Simulation summary

Ca2Ir3In5 (space group Cmc21) by r²SCAN => Ir 5d PDOS per atom integrated over occupied states 8.3, normalized first moment of the occupied Ir 5d projected density of states about EF -2.14 eV, In 5s PDOS per atom integrated over occupied states 1.2, normalized first moment of the occupied In 5s projected density of states about EF -5.79 eV, In 5p PDOS per atom integrated over occupied states 2.1, normalized first moment of the occupied In 5p projected density of states about EF -3.16 eV
rhombohedral CdHgO2 (space group #166) by r2SCAN + spin-orbit coupling (remark: The undoped crystal's own electrons and holes change the coefficient by 10 μV/K or more up to 10¹⁹ per cm³ at 900 K, and the second set's often at heavier doping and lower temperature too. Those values hang on the gap, and on giving electrons and holes the same relaxation time. r2SCAN usually makes a gap too narrow. HSE06 gives these bands a gap of 1.96 eV) => relaxation-time-normalized electrical conductivity of the undoped crystal parallel to the a axis at 600 K 0.00097 ×10¹⁸ per Ω m s, relaxation-time-normalized electrical conductivity of the undoped crystal parallel to the a axis at 900 K 0.037 ×10¹⁸ per Ω m s, undoped electrical conductivity over relaxation time along the c axis at 600 K 0.0017 ×10¹⁸ per Ω m s, undoped electrical conductivity over relaxation time along the c axis at 900 K 0.065 ×10¹⁸ per Ω m s